According to r2SCAN+rVV10 shifted to the HSE06 gap, rhombohedral CsBiSeS (space group R3m, rhombohedral) has a n(0) of 2.82, a high-frequency dielectric constant ε_∞ of 7.97, a refractive index at a wavelength of 589 nm of 3.22, an optical anisotropy Δn in the long-wavelength limit of 0.230, an optical anisotropy Δn (589 nm) of 0.393 and a photon energy at which the direct absorption coefficient reaches 1 μm⁻¹ of 2.46 eV. According to r²SCAN, the (10-10) surface of PdFeTe2 (space group P-3m1) (10.3 Å film) has a density of states within about 0.2 eV of the Fermi energy of 0.563 states/eV per atom, a near-E_F spin polarization of -33.33 % and a maximum atom-resolved spin moment of 3.279 μB. At the r²SCAN level, tetragonal Y₃ZnAl₂ (space group P4/mmm, tetragonal) shows a volume-specific absorption cross-section σ_abs/V of a small sphere in H₂O (400–700 nm) of 13 μm²/μm³ and a volume-specific absorption cross-section σ_abs/V of a small sphere in H₂O (700–1350 nm) of 3.1 μm²/μm³. According to r2SCAN with HSE06 band edges, Be on top of BeTe (110) (remark: this method failed a lab check: a barrier's change between two contacts on one III–V crystal; this method failed a lab check: a barrier's change between two nitrides or other such compounds on Si or Ge) has an electron Schottky barrier of 1.13 eV and a hole Schottky barrier of 1.28 eV. At the HSE06 level, cubic Ba₂MnScO₆ (space group Fm3̄m, cubic) shows a largest magnitude of the magnetisation integrated over one Mn-centred atomic sphere of 2.56 μB and a largest magnitude of the magnetisation integrated over one O-centred atomic sphere of 0.18 μB. At the r²SCAN level, orthorhombic CaScPt (space group Pnma, orthorhombic) shows a modulus of elasticity in shear of 22.7 GPa, a modulus of elasticity of 61.4 GPa, a Poisson's ratio (μ) of 0.35, a D_calc of 6.67 g/cm^3, a bulk modulus of elasticity of 69.1 GPa and a universal anisotropic index of 0.17. According to HSE06, Eu on Si's site in amorphous Si2N2O (mean over sites) (remark: this method missed its lab check in oxides; a learned potential made the glass) has a vertical charge transition level above the VBM, charge -1 to -2 of 4.33 eV, an E_C − E_t, vertical transition -1 → -2 of 0.36 eV, a vertical charge transition level above the VBM, charge -2 to -1 of 2.65 eV and an E_C − E_t, vertical transition -2 → -1 of 2.03 eV. At the SCAN level, neutral antisite silicon on the germanium sublattice in hexagonal GeSi₅ (space group P6₃mc, hexagonal) (supercell size: 48 atoms, chemical potential limit: Ge-rich) (remark: doubtful: it includes the strain energy of another functional's geometry) shows a defect formation energy of -0.12 eV.